Simulation summary

[r2SCAN] Zn6InGa2 in P4/mmm: energy above the ground-state hull = 60 meV/atom, cohesive energy Ec = 1.82 eV atom⁻¹, electronic DOS g(EF) = 0.28 per eV per atom, unrenormalized Sommerfeld coefficient γ0 = 5.85 mJ/(mol K²), ρ = 7.11 g/cc
[r2SCAN] CuHoSb2 in #129 (remark: 4f levels left out): energy above the ground-state hull = 3 meV/atom, electronic DOS g(EF) = 0.30 per eV per atom, unrenormalized Sommerfeld coefficient γ0 = 2.80 mJ/(mol K²), ρ = 8.71 g/cc, energy of formation including the spin-orbit interaction = -0.681 eV atom⁻¹
[r2SCAN] AuAg5 in #38: energy above the ground-state hull = 14 meV/atom, cohesive energy Ec = 2.99 eV atom⁻¹, electronic DOS g(EF) = 0.28 per eV per atom, unrenormalized Sommerfeld coefficient γ0 = 3.90 mJ/(mol K²), ρ = 11.74 g/cc, energy of formation including the spin-orbit interaction = -0.027 eV atom⁻¹
[r2SCAN] Ga4Cu6Ca in #187: energy above the ground-state hull = 61 meV/atom, cohesive energy Ec = 3.53 eV atom⁻¹, electronic DOS g(EF) = 0.34 per eV per atom, unrenormalized Sommerfeld coefficient γ0 = 8.8 mJ/(mol K²), ρ = 7.10 g/cc
[r2SCAN] Zn4Pt3Ni2 in #12: energy above the ground-state hull = 88 meV/atom, cohesive energy Ec = 3.98 eV atom⁻¹, electronic DOS g(EF) = 0.42 per eV per atom, unrenormalized Sommerfeld coefficient γ0 = 8.82 mJ/(mol K²), ρ = 13.32 g/cc, energy of formation including the spin-orbit interaction = -0.379 eV atom⁻¹
[r2SCAN] Pu2HgO2 in #139: energy above the ground-state hull = 5 meV/atom, cohesive energy Ec = 4.94 eV atom⁻¹, electronic DOS g(EF) = 0.72 per eV per atom, unrenormalized Sommerfeld coefficient γ0 = 8.50 mJ/(mol K²), ρ = 12.01 g/cc, energy of formation including the spin-orbit interaction = -2.418 eV atom⁻¹
[r2SCAN] ZnPdCoHf in #216: energy above the ground-state hull = 47 meV/atom, cohesive energy Ec = 4.62 eV atom⁻¹, electronic DOS g(EF) = 0.33 per eV per atom, unrenormalized Sommerfeld coefficient γ0 = 3.16 mJ/(mol K²), ρ = 11.35 g/cc, energy of formation including the spin-orbit interaction = -0.459 eV atom⁻¹
[r2SCAN] FeHf4N2 in #63: energy above the ground-state hull = 29 meV/atom, cohesive energy Ec = 6.85 eV atom⁻¹, electronic DOS g(EF) = 0.38 per eV per atom, unrenormalized Sommerfeld coefficient γ0 = 6.23 mJ/(mol K²), ρ = 13.09 g/cc, energy of formation including the spin-orbit interaction = -1.185 eV atom⁻¹
[r2SCAN] Cu3PdCa4 in #25: energy above the ground-state hull = 8 meV/atom, cohesive energy Ec = 3.28 eV atom⁻¹, electronic DOS g(EF) = 0.40 per eV per atom, unrenormalized Sommerfeld coefficient γ0 = 7.60 mJ/(mol K²), ρ = 4.03 g/cc
[r2SCAN] GdIrCu in Imma: energy above the ground-state hull = 0.0 meV/atom, cohesive energy Ec = 5.57 eV atom⁻¹, electronic DOS g(EF) = 0.47 per eV per atom, unrenormalized Sommerfeld coefficient γ0 = 3.33 mJ/(mol K²), ρ = 13.3 g/cc, energy of formation including the spin-orbit interaction = -0.561 eV atom⁻¹
[r2SCAN] Sc11Fe4 in Fm-3m: energy above the ground-state hull = 92 meV/atom, cohesive energy Ec = 4.17 eV atom⁻¹, electronic DOS g(EF) = 0.59 per eV per atom, unrenormalized Sommerfeld coefficient γ0 = 20.8 mJ/(mol K²), ρ = 3.97 g/cc
[r2SCAN] Cu8BaP4 in #87: energy above the ground-state hull = 0.0 meV/atom, cohesive energy Ec = 3.95 eV atom⁻¹, electronic DOS g(EF) = 0.29 per eV per atom, unrenormalized Sommerfeld coefficient γ0 = 9.0 mJ/(mol K²), ρ = 6.48 g/cc
[r2SCAN] Sn2AlLa3 in #62: energy above the ground-state hull = 58 meV/atom, cohesive energy Ec = 4.42 eV atom⁻¹, electronic DOS g(EF) = 0.53 per eV per atom, unrenormalized Sommerfeld coefficient γ0 = 7.50 mJ/(mol K²), ρ = 6.02 g/cc, energy of formation including the spin-orbit interaction = -0.777 eV atom⁻¹
[r2SCAN] PtPd2Hf in #123: energy above the ground-state hull = 0.0 meV/atom, cohesive energy Ec = 6.04 eV atom⁻¹, electronic DOS g(EF) = 0.11 per eV per atom, unrenormalized Sommerfeld coefficient γ0 = 1.00 mJ/(mol K²), ρ = 15.34 g/cc, energy of formation including the spin-orbit interaction = -0.974 eV atom⁻¹
[r2SCAN] Tl2CoPuCe6 in #225: energy above the ground-state hull = 13 meV/atom, cohesive energy Ec = 3.90 eV atom⁻¹, electronic DOS g(EF) = 1.25 per eV per atom, unrenormalized Sommerfeld coefficient γ0 = 29.5 mJ/(mol K²), ρ = 9.73 g/cc, energy of formation including the spin-orbit interaction = -0.322 eV atom⁻¹
[r2SCAN] Ni2Sn3 in P63/mmc: energy above the ground-state hull = 8 meV/atom, cohesive energy Ec = 3.98 eV atom⁻¹, electronic DOS g(EF) = 0.31 per eV per atom, unrenormalized Sommerfeld coefficient γ0 = 3.70 mJ/(mol K²), ρ = 8.42 g/cc, energy of formation including the spin-orbit interaction = -0.157 eV atom⁻¹